Computed values

r2SCAN+rVV10 shifted to the HSE06 gap gives tetragonal Cu4ZrTe4 [I-42m] a theoretical onset above band gap of 0.28 eV, an onset of direct absorption at 10 per μm of 2.45 eV, a direct absorption at 589 nm of 0.00 per μm and an efficiency of an ideal solar cell 0.5 μm thick by direct absorption of 15.4 %.
r2SCAN+U shifted to the HSE06 gap predicts that tetragonal PdCrTaO6 [P42nm] has a theoretical onset above band gap of 0.27 eV, an onset of direct absorption at 10 per μm of 2.84 eV, a direct absorption at 589 nm of 0.87 per μm and an efficiency of an ideal solar cell 0.5 μm thick by direct absorption of 16.4 %.
r2SCAN+rVV10 shifted to the HSE06 gap predicts that tetragonal Rb2NbCl5F [I4mm] has a theoretical onset above band gap of 1.03 eV, an onset of direct absorption at 10 per μm of 3.15 eV, a direct absorption at 589 nm of 0.00 per μm and an efficiency of an ideal solar cell 0.5 μm thick by direct absorption of 2.3 %.
r2SCAN+rVV10 shifted to the HSE06 gap gives tetragonal Rb2NbBr2Cl4 [I4/mmm] a theoretical onset above band gap of 0.44 eV, an onset of direct absorption at 10 per μm of 1.73 eV, a direct absorption at 589 nm of 0.14 per μm and an efficiency of an ideal solar cell 0.5 μm thick by direct absorption of 8.5 %.
r2SCAN shifted to the HSE06 gap gives orthorhombic Cu2C3N3H3I2 [Cmc21] a theoretical onset above band gap of 0.08 eV, an onset of direct absorption at 10 per μm of 2.60 eV, a direct absorption at 589 nm of 0.00 per μm and an efficiency of an ideal solar cell 0.5 μm thick by direct absorption of 16.7 %.
r2SCAN+rVV10 shifted to the HSE06 gap gives trigonal BiPoBr [P3m1] a theoretical onset above band gap of 0.34 eV, an onset of direct absorption at 10 per μm of 2.03 eV, a direct absorption at 589 nm of 12 per μm and an efficiency of an ideal solar cell 0.5 μm thick by direct absorption of 25.4 %.
r2SCAN+rVV10 shifted to the HSE06 gap gives Li3Nd2SmTe6 [C2/m] (remark: 4f levels left out) a theoretical onset above band gap of 1.24 eV, an onset of direct absorption at 10 per μm of 2.62 eV, a direct absorption at 589 nm of 0.00 per μm and an efficiency of an ideal solar cell 0.5 μm thick by direct absorption of 5.1 %.
r2SCAN+rVV10 shifted to the HSE06 gap gives monoclinic CsAuPSe2S [C2/m] a theoretical onset above band gap of 0.32 eV, an onset of direct absorption at 10 per μm of 3.38 eV, a direct absorption at 589 nm of 0.13 per μm and an efficiency of an ideal solar cell 0.5 μm thick by direct absorption of 13.6 %.
r2SCAN+rVV10 shifted to the HSE06 gap gives C5H5N5O2 [P-1] a theoretical onset above band gap of 0.04 eV, an onset of direct absorption at 10 per μm of 2.59 eV, a direct absorption at 589 nm of 0.00 per μm and an efficiency of an ideal solar cell 0.5 μm thick by direct absorption of 12.4 %.
r2SCAN+rVV10 shifted to the HSE06 gap gives monoclinic C7H9CuIN [C2/c] a theoretical onset above band gap of 0.53 eV, an onset of direct absorption at 10 per μm of 4.06 eV, a direct absorption at 589 nm of 0.00 per μm and an efficiency of an ideal solar cell 0.5 μm thick by direct absorption of 5.1 %.
r2SCAN+U shifted to the HSE06 gap gives CsUI6 [R-3] a theoretical onset above band gap of 0.02 eV, an onset of direct absorption at 10 per μm of 2.00 eV, a direct absorption at 589 nm of 17 per μm and an efficiency of an ideal solar cell 0.5 μm thick by direct absorption of 24.8 %.
r2SCAN+rVV10 shifted to the HSE06 gap predicts that olivine-type CaYbInS4 has a theoretical onset above band gap of 0.00 eV, an onset of direct absorption at 10 per μm of 2.24 eV, a direct absorption at 589 nm of 0.00 per μm and an efficiency of an ideal solar cell 0.5 μm thick by direct absorption of 18.4 %.
r2SCAN+U shifted to the HSE06 gap predicts that monoclinic CrSnO4 [P21/c] has a theoretical onset above band gap of 0.00 eV, an onset of direct absorption at 10 per μm of 1.82 eV, a direct absorption at 589 nm of 21 per μm and an efficiency of an ideal solar cell 0.5 μm thick by direct absorption of 28.7 %.
r2SCAN+rVV10 shifted to the HSE06 gap gives rhombohedral K4Np3S8 [R-3m] a theoretical onset above band gap of 0.08 eV, an onset of direct absorption at 10 per μm of 3.58 eV, a direct absorption at 589 nm of 0.00 per μm and an efficiency of an ideal solar cell 0.5 μm thick by direct absorption of 10.3 %.
r2SCAN+rVV10 shifted to the HSE06 gap predicts that orthorhombic BaCuScTe3 [Cmcm] has a theoretical onset above band gap of 0.42 eV, an onset of direct absorption at 10 per μm of 2.20 eV, a direct absorption at 589 nm of 7.2 per μm and an efficiency of an ideal solar cell 0.5 μm thick by direct absorption of 16.6 %.
r2SCAN+U shifted to the HSE06 gap predicts that V2O3F [Amm2] has a theoretical onset above band gap of 0.10 eV, an onset of direct absorption at 10 per μm of 2.24 eV, a direct absorption at 589 nm of 0.43 per μm and an efficiency of an ideal solar cell 0.5 μm thick by direct absorption of 19.3 %.
r2SCAN+rVV10 shifted to the HSE06 gap predicts that monoclinic C18H12CuN2O2 [P21/c] has a theoretical onset above band gap of 0.12 eV, a direct absorption at 589 nm of 0.00 per μm and an efficiency of an ideal solar cell 0.5 μm thick by direct absorption of 14.6 %.
r2SCAN+rVV10 shifted to the HSE06 gap predicts that rhombohedral Na3La3PaS8 [R-3m] has a theoretical onset above band gap of 0.19 eV, an onset of direct absorption at 10 per μm of 4.57 eV, a direct absorption at 589 nm of 1.4 per μm and an efficiency of an ideal solar cell 0.5 μm thick by direct absorption of 19.8 %.
r2SCAN+rVV10 shifted to the HSE06 gap predicts that monoclinic NaInGeS3 [P21/m] has a theoretical onset above band gap of 0.17 eV, an onset of direct absorption at 10 per μm of 2.58 eV, a direct absorption at 589 nm of 4.1 per μm and an efficiency of an ideal solar cell 0.5 μm thick by direct absorption of 21.9 %.
r2SCAN+rVV10 shifted to the HSE06 gap predicts that monoclinic K3NaNp2Te6 [C2/m] has a theoretical onset above band gap of 0.07 eV, an onset of direct absorption at 10 per μm of 2.08 eV, a direct absorption at 589 nm of 12 per μm and an efficiency of an ideal solar cell 0.5 μm thick by direct absorption of 26.7 %.
r2SCAN shifted to the HSE06 gap predicts that tetragonal InTiIrO6 [P42nm] has a theoretical onset above band gap of 0.16 eV, an onset of direct absorption at 10 per μm of 2.08 eV, a direct absorption at 589 nm of 14 per μm and an efficiency of an ideal solar cell 0.5 μm thick by direct absorption of 26.1 %.
r2SCAN shifted to the HSE06 gap gives K4Mg2PbSn [Amm2] a theoretical onset above band gap of 0.40 eV, an onset of direct absorption at 10 per μm of 1.31 eV, a direct absorption at 589 nm of 76 per μm and an efficiency of an ideal solar cell 0.5 μm thick by direct absorption of 2.2 %.
r2SCAN+rVV10 shifted to the HSE06 gap gives monoclinic Tl3CrSe3 [P21/m] a theoretical onset above band gap of 0.92 eV, an onset of direct absorption at 10 per μm of 1.79 eV, a direct absorption at 589 nm of 27 per μm and an efficiency of an ideal solar cell 0.5 μm thick by direct absorption of 3.8 %.
r2SCAN+rVV10 shifted to the HSE06 gap gives monoclinic Cs2Li2ThTe4 [C2/m] a theoretical onset above band gap of 0.30 eV, an onset of direct absorption at 10 per μm of 3.10 eV, a direct absorption at 589 nm of 0.11 per μm and an efficiency of an ideal solar cell 0.5 μm thick by direct absorption of 14.8 %.